DFT results

| compound | symmetry | observed | theory | result |
|---|---|---|---|---|
| K2NpPuN4 | P2/m | - | r2SCAN shifted to the HSE06 gap | refractive index at long wavelengths 2.83; electronic permittivity 8.01; refractive index at 589 nm 3.10; birefringence at long wavelengths 1.062; birefringence at 589 nm 1.149; onset of direct absorption at 1 per μm 1.40 eV |
| cobalt tellurite | Pnma | - | r2SCAN+U shifted to the HSE06 gap | refractive index at long wavelengths 2.20; electronic permittivity 4.83; refractive index at 589 nm 2.26; birefringence at long wavelengths 0.126; birefringence at 589 nm 0.135; Abbe number 26 |
| K7CaLu2B15O30 | R32 | - | r2SCAN shifted to the HSE06 gap | refractive index at long wavelengths 1.54; electronic permittivity 2.38; refractive index at 589 nm 1.55; birefringence at long wavelengths 0.004; birefringence at 589 nm 0.004; Abbe number 73 |
| CsCl-type barium telluride | - | BaTe (Fm-3m): refractive index 2.44 (at 589 nm); BaTe (rock-salt, Fm-3m): electronic permittivity 5.3 | r2SCAN+rVV10 shifted to the HSE06 gap | refractive index at long wavelengths 2.67; electronic permittivity 7.14; refractive index at 589 nm 3.01; onset of direct absorption at 1 per μm 1.74 eV; calculated onset above band gap 0.29 eV; onset of direct absorption at 10 per μm 2.18 eV |
| CaTaO2N | I4/mcm | - | r2SCAN shifted to the HSE06 gap | refractive index at long wavelengths 2.49; electronic permittivity 6.21; refractive index at 589 nm 2.70; birefringence at long wavelengths 0.597; birefringence at 589 nm 0.808; onset of direct absorption at 1 per μm 2.47 eV |
| C7H14O6 | C2 | - | r2SCAN+rVV10 shifted to the HSE06 gap | refractive index at long wavelengths 1.57; electronic permittivity 2.47; refractive index at 589 nm 1.58; birefringence at long wavelengths 0.030; birefringence at 589 nm 0.031; Abbe number 79 |
| Ba8Bi4H2O | I4/mmm | - | r2SCAN shifted to the HSE06 gap + spin-orbit coupling | refractive index at long wavelengths 3.12; electronic permittivity 9.72; refractive index at 589 nm 3.63; birefringence at long wavelengths 0.142; birefringence at 589 nm 0.284; onset of direct absorption at 1 per μm 0.65 eV |
| Fe2PaWO8 | I-4m2 | - | r2SCAN+U shifted to the HSE06 gap | refractive index at long wavelengths 2.39; electronic permittivity 5.72; refractive index at 589 nm 2.44; birefringence at long wavelengths 0.021; onset of direct absorption at 1 per μm 1.83 eV |
| Cu2FeO4 | Imma | - | r2SCAN+U shifted to the HSE06 gap | refractive index at long wavelengths 3.15; electronic permittivity 9.94; refractive index at 589 nm 4.42; birefringence at long wavelengths 0.484; birefringence at 589 nm 1.128; onset of direct absorption at 1 per μm 1.71 eV |
| C8H12Cl4FeN6 | P-1 | - | r2SCAN+rVV10 shifted to the HSE06 gap | refractive index at long wavelengths 2.03; electronic permittivity 4.14; birefringence at long wavelengths 0.626; birefringence at 589 nm 2.106; onset of direct absorption at 1 per μm 1.80 eV |
| CsThReN4 | P21/m | - | r2SCAN shifted to the HSE06 gap | refractive index at long wavelengths 2.23; electronic permittivity 4.96; refractive index at 589 nm 2.34; birefringence at long wavelengths 0.286; birefringence at 589 nm 0.354; Abbe number 15 |
| CsAg2NbBr8 | P-1 | - | r2SCAN+rVV10 shifted to the HSE06 gap | refractive index at long wavelengths 2.44; electronic permittivity 5.94; refractive index at 589 nm 2.35; birefringence at long wavelengths 0.438; birefringence at 589 nm 0.340; onset of direct absorption at 1 per μm 0.78 eV |
| K4CdNp3O12 | Im-3m | - | r2SCAN shifted to the HSE06 gap | refractive index at long wavelengths 2.04; electronic permittivity 4.15; refractive index at 589 nm 2.10; Abbe number 23; onset of direct absorption at 1 per μm 4.26 eV; calculated onset above band gap 0.83 eV |
| LiSr2GeH | P21/m | - | r2SCAN shifted to the HSE06 gap | refractive index at long wavelengths 3.18; electronic permittivity 10.1; refractive index at 589 nm 3.49; birefringence at long wavelengths 0.342; birefringence at 589 nm 0.273; onset of direct absorption at 1 per μm 1.32 eV |
| BiZrCl2 | P-1 | - | r2SCAN shifted to the HSE06 gap + spin-orbit coupling | refractive index at long wavelengths 3.59; electronic permittivity 12.9; birefringence at long wavelengths 1.974; birefringence at 589 nm 0.781; onset of direct absorption at 1 per μm 0.89 eV |
| TlAlPo2 | I4/mcm | - | r2SCAN+rVV10 shifted to the HSE06 gap | refractive index at long wavelengths 3.58; electronic permittivity 12.8; refractive index at 589 nm 4.31; birefringence at long wavelengths 0.007; birefringence at 589 nm 0.454; onset of direct absorption at 1 per μm 1.02 eV |
| Na2LaCeF8 | I-4m2 | - | r2SCAN+U shifted to the HSE06 gap | refractive index at long wavelengths 1.46; electronic permittivity 2.13; refractive index at 589 nm 1.47; birefringence at long wavelengths 0.010; birefringence at 589 nm 0.011; Abbe number 100 |
| Ca3Sn2Si4O14 | C2/c | - | r2SCAN shifted to the HSE06 gap | refractive index at long wavelengths 1.77; electronic permittivity 3.14; refractive index at 589 nm 1.80; birefringence at long wavelengths 0.044; birefringence at 589 nm 0.046; Abbe number 35 |
| Cs2K2RuO4 | C2/m | - | r2SCAN shifted to the HSE06 gap | refractive index at long wavelengths 1.95; electronic permittivity 3.79; refractive index at 589 nm 2.17; birefringence at long wavelengths 0.250; birefringence at 589 nm 0.448; onset of direct absorption at 1 per μm 2.10 eV |
| CsNi2S3 | P-3m1 | - | r2SCAN shifted to the HSE06 gap | refractive index at long wavelengths 2.93; electronic permittivity 8.61; refractive index at 589 nm 3.28; birefringence at long wavelengths 0.843; birefringence at 589 nm 0.865; onset of direct absorption at 1 per μm 1.54 eV |
| FrRb2I3 | P-3m1 | - | r2SCAN shifted to the HSE06 gap + spin-orbit coupling | refractive index at long wavelengths 1.71; electronic permittivity 2.93; refractive index at 589 nm 1.75; birefringence at long wavelengths 0.004; birefringence at 589 nm 0.005; Abbe number 26 |
| KLi2PbF8 | P-1 | - | r2SCAN shifted to the HSE06 gap | refractive index at long wavelengths 1.47; electronic permittivity 2.17; refractive index at 589 nm 1.49; birefringence at long wavelengths 0.130; birefringence at 589 nm 0.150; Abbe number 36 |
| Pb3As2Te6 | R-3m | - | r2SCAN+rVV10 shifted to the HSE06 gap | refractive index at long wavelengths 6.26; electronic permittivity 39.2; refractive index at 589 nm 4.70; birefringence at long wavelengths 0.233; birefringence at 589 nm 0.533; onset of direct absorption at 1 per μm 0.62 eV |
| Cs6Fe3Br14 | P1 | - | r2SCAN+U+rVV10 shifted to the HSE06 gap | refractive index at long wavelengths 1.79; electronic permittivity 3.22; refractive index at 589 nm 1.92; birefringence at long wavelengths 0.020; birefringence at 589 nm 0.073; onset of direct absorption at 1 per μm 2.13 eV |